DFT results

Sm2Au9Al14 (space group I4/mmm), temperature: melting, phases: both by ab initio molecular dynamics (r²SCAN, at a learned potential's melting point) -> latent heat of melting from ab initio MD 658 kJ/mol, solid-to-liquid volumetric change at the melting point 2.4 %, melt density from ab initio molecular dynamics at the calculated melting temperature 8.03 g/cm3, electronic DOS at E_F of the melt from ab initio molecular dynamics at the calculated melting temperature 0.38 per eV and atom, V_solid at the calculated melting point T_m (ab initio MD) 19.80 Å³ per atom
vanadium digermanide (VGe2) (space group P6_222), (11-20) in-plane biaxial strain of +3.6%, no out-of-plane cell relaxation by PBEsol+DMFT -> γ 9.396 mJ/(mol K²)
Ba7Pd4Au (space group Cm) by r2SCAN -> ΔE_hull 40 meV per atom, atomisation energy per atom 3.36 eV/atom, density of states at the Fermi level 0.53 per eV per atom, bare Sommerfeld coefficient 15.1 mJ/(mol K²), D_calc 5.83 g/cm3, formation enthalpy with spin-orbit coupling -0.510 eV/atom
Ag8Zn (space group I4/mmm) by r2SCAN -> ΔE_hull 8 meV per atom, atomisation energy per atom 2.72 eV/atom, density of states at the Fermi level 0.27 per eV per atom, bare Sommerfeld coefficient 5.85 mJ/(mol K²), D_calc 10.13 g/cm3
ScHfCoZn (space group P4mm), (110) surface, 4.5 Å film by PBEsol+DMFT -> γ 7.708 mJ/(mol K²)
Ta2NbRh (space group P4_2/mmc) by r2SCAN -> ΔE_hull 0.0 meV per atom, atomisation energy per atom 7.30 eV/atom, density of states at the Fermi level 0.44 per eV per atom, bare Sommerfeld coefficient 4.12 mJ/(mol K²), D_calc 13.63 g/cm3, formation enthalpy with spin-orbit coupling -0.352 eV/atom
Hf4TiAl3 (space group Fmmm) by PBEsol+DMFT -> γ 27.552 mJ/(mol K²)
Rh2ZnIn (space group P4/mmm), -2% biaxial strain in the (110) plane by PBEsol+DMFT -> γ 3.336 mJ/(mol K²)
TiGa2Sn2 (space group Immm) by PET-MAD, harmonic, on a structure that the potential relaxed and DFT didn't -> MLIP ratio of the top to the bottom of the first phonon gap (1 if gapless) 1, MLIP zero-point energy E_ZPE 25.6 meV per atom, vibrational entropy at 298 K by a learned potential 195.5 J/(mol K)
Ni3Sn4-based alloy with site fractions of 4/9 Au on the Ni sublattice and 1/12 Zn on the Sn sublattice by r2SCAN -> ΔV/V on formation from the elements -6.04 %, formation enthalpy ΔH_f -0.1899 eV/atom, energy above competing phases 0.0345 eV/atom
MgS2 (space group Pa-3) by r2SCAN -> vibrational entropy S_vib at T = 50 K 3.3 J/(mol K), vibrational entropy S_vib at T = 100 K 16.8 J/(mol K), vibrational entropy S_vib at T = 200 K 48.3 J/(mol K), vibrational entropy S_vib at T = 298 K 72.9 J/(mol K), vibrational entropy S_vib at T = 600 K 121.5 J/(mol K), vibrational entropy S_vib at T = 1000 K 158.7 J/(mol K)
rhodium monosilicide (RhSi) (space group Pnma) by r2SCAN -> ΔE_hull 0.0 meV per atom, atomisation energy per atom 5.90 eV/atom, density of states at the Fermi level 0.27 per eV per atom, bare Sommerfeld coefficient 1.28 mJ/(mol K²), D_calc 7.96 g/cm3; vs experimental value: density = 8.071 g/cm³ (MnP type, X-ray density)
TiCu4Al (space group Cmmm) by PBEsol+DMFT -> γ 5.292 mJ/(mol K²)
SnONH (space group C2/m) by r²SCAN+rVV10, quasi-harmonic to first order, at constant pressure, with the electrons' part, if any -> C_p(300 K) from r2SCAN 59.6 J/(mol K)
SrPtZn (space group P-6m2) by r2SCAN -> ΔE_hull 12 meV per atom, atomisation energy per atom 3.75 eV/atom, density of states at the Fermi level 0.34 per eV per atom, bare Sommerfeld coefficient 2.43 mJ/(mol K²), D_calc 8.16 g/cm3, formation enthalpy with spin-orbit coupling -0.730 eV/atom
Zr2TaAl2 (space group P4/mbm) by r2SCAN -> ΔE_hull 116 meV per atom, atomisation energy per atom 5.64 eV/atom, density of states at the Fermi level 0.74 per eV per atom, bare Sommerfeld coefficient 8.65 mJ/(mol K²), D_calc 7.16 g/cm3, formation enthalpy with spin-orbit coupling -0.334 eV/atom
Ca2BiO2(AsO4) (space group Cmc21) by r2SCAN -> constant-volume heat capacity (Cv, 50 K) 39 J/(mol K), constant-volume heat capacity (Cv, 100 K) 92 J/(mol K), constant-volume heat capacity (Cv, 200 K) 161 J/(mol K), constant-volume heat capacity (Cv, 298 K) 195 J/(mol K), constant-volume heat capacity (Cv, 600 K) 232 J/(mol K), constant-volume heat capacity (Cv, 1000 K) 243 J/(mol K)
MgYPd2 (space group Fm-3m) by r2SCAN -> lowest optical-branch frequency at the BZ center (negative for an imaginary mode) 83.46 cm-1, average linear CTE at 300 K 15.20 10⁻⁶/K, mode-averaged Grüneisen parameter at T = 300 K 2.061, C_p(300 K) 100.04 J/(mol K), entropy at 298.15 K 164.52 J/(mol K)
Sr2Pt6BSb (space group R-3m) by r2SCAN -> ΔE_hull 34 meV per atom, atomisation energy per atom 5.38 eV/atom, density of states at the Fermi level 0.27 per eV per atom, bare Sommerfeld coefficient 6.3 mJ/(mol K²), D_calc 12.69 g/cm3, formation enthalpy with spin-orbit coupling -0.698 eV/atom
MgCdCo2Ni2In2 (space group P-4m2), at 2 GPa by PBEsol+DMFT -> γ 26.168 mJ/(mol K²)
ScCoRhIn (space group F-43m) by r2SCAN -> ΔE_hull 69 meV per atom, atomisation energy per atom 4.70 eV/atom, density of states at the Fermi level 0.33 per eV per atom, bare Sommerfeld coefficient 3.08 mJ/(mol K²), D_calc 8.38 g/cm3
Np2Se (space group P-3m1) by r2SCAN -> ΔE_hull 151 meV per atom, atomisation energy per atom 4.80 eV/atom, density of states at the Fermi level 0.32 per eV per atom, bare Sommerfeld coefficient 2.25 mJ/(mol K²), D_calc 15.41 g/cm3, formation enthalpy with spin-orbit coupling -1.010 eV/atom
Y3VO6 (space group Cmc2_1) by r²SCAN+U -> constant-volume heat capacity (Cv, 50 K) 25 J/(mol K), constant-volume heat capacity (Cv, 100 K) 80 J/(mol K), constant-volume heat capacity (Cv, 200 K) 160 J/(mol K), constant-volume heat capacity (Cv, 298 K) 199 J/(mol K), constant-volume heat capacity (Cv, 600 K) 235 J/(mol K), constant-volume heat capacity (Cv, 1000 K) 244 J/(mol K)
WNb2S4Se2 (space group P3m1) by PBEsol+DMFT -> γ 16.344 mJ/(mol K²)